Simulation summary

r2SCAN+rVV10 gives glassy Al0.47Si0.35Ti0.11Ba0.07Ox (remark: a learned potential made the glass) an average Born dynamical charge of aluminum of 2.78 e, an average Born dynamical charge of barium of 2.66 e, an average Born dynamical charge of oxygen of -1.80 e, an average Born dynamical charge of silicon of 3.23 e and an average Born dynamical charge of titanium of 3.92 e.
r2SCAN+rVV10 predicts that amorphous Ge31S36Te33 (remark: a learned potential made the glass) has an average Born dynamical charge of germanium of 2.43 e, an average Born dynamical charge of sulfur of -1.66 e and an average Born dynamical charge of tellurium of -0.45 e.